DFT-HSE06 gives AlBaSiF (P4/nmm) a theoretical band gap of 0.00 eV.
r2SCAN+rVV10 predicts that Au3SbTe (R3m) has an atomic volume of 27.4 Å³ per atom.
DFT-HSE06 predicts that Lu3Al5O12 garnet has a high-frequency relative permittivity of 3.32, a n of 1.82, a n_max − n_min of 0.000, a reflectivity below the band gap of 0.085 and an optical polarizability of 21.9 Å³ per formula unit. Measurements on it find a refractive index of 1.84 (garnet, single crystal, at 633 nm).
DFT-r2SCAN predicts that CaCu5-type LaCu5 (P6/mmm) has an ε_2^inter(0.5 eV) of 82, an ε_2^inter(0.75 eV) of 68, an ε_2^inter(1 eV) of 37, an ε_2^inter(1.25 eV) of 22, an ε_2^inter(1.5 eV) of 15 and an ε_2^inter(2 eV) of 8.2.
HSEsol gives PtPdAgIn (Pmmm) a lowest q = 0 optical phonon frequency ν_opt (minus sign if imaginary) of 100.0 cm-1.
DFT-r2SCAN predicts that intermetallic Y3Co4 (Immm) has an elastic constant C11 of 153 GPa, an elastic constant C12 of 50.6 GPa, an elastic constant C13 of 69.3 GPa, an elastic constant C22 of 133 GPa, an elastic constant C23 of 63.3 GPa and an elastic constant C33 of 117 GPa.
DFT-r2SCAN gives Ni4Pt3 (I4/mmm) a nickel 3d density of states at the Fermi energy per eV per nickel atom of 0.96 and a platinum 5d density of states at the Fermi energy per eV per platinum atom of 0.48.
DFT-r2SCAN predicts that PaON (F-43m) has an energy above hull (E_hull) of 14 meV atom⁻¹, a cohesion energy of 7.68 eV/atom, a ρ_calc of 11.01 g/cc and a SOC-corrected formation energy of -3.030 eV/atom.
DFT-r2SCAN gives Cl interstitial at the MoSi2(001)/Si(110) interface (1.59 × 10¹⁴ atoms per square centimeter) (remark: another sort of site lies lower; a lone dopant may differ; an idealized interface; this method failed its lab check) a Φ_Bn of 0.33 eV and a p-type Schottky barrier height of 0.45 eV.
DFT-r2SCAN predicts that ordered CuW0.5Mo0.5O4 (P1) has a maximum magnetic moment on an individual atom of 0.67 μ_B, a magnetisation μ_0M of 0.00 T and a min(E_non-FM) − E_FM of -18 meV per magnetic atom.
DFT-r2SCAN predicts that the barium zinc fluoride Ba2Zn3F10 (C2/m) has a ΔH_f of -3.25 eV/atom.
r2SCAN with spin–orbit coupling predicts that conduction electrons in luzonite (Cu3AsS4) (remark: The undoped crystal's own electrons and holes change the coefficient by 10 μV/K or more up to 10¹⁹ per cm³ at 300 K, up to 10²⁰ at 600 K and up to 10²⁰ at 900 K, and the second set's often at heavier doping and lower temperature too. Those values, of which some even have their sign reversed, hang on the overlap, and on giving electrons and holes the same relaxation time. r2SCAN can close a real gap. HSE06 gives these bands a gap of 0.72 eV) has a thermopower S with 1e+18 carriers/cm³ at 600 K of 36 uV/K, a thermopower S with 1e+19 carriers/cm³ at 600 K of 25 uV/K, a thermopower S with 1e+20 carriers/cm³ at 600 K of -59 uV/K and a thermopower S with 1e+21 carriers/cm³ at 600 K of -64 uV/K.